GGA-PBEsol gives Z-phase CrNNb a unit cell volume (6 atoms) of 65.40 Å³ and a volume per atom of 10.90 Å³.

DFT-LDA gives Sc2MnAuC (P4/mmm) (remark: not the ground state; doubtful) a unit cell volume of 72.32 Å³ and a number of atoms in the cell of 5.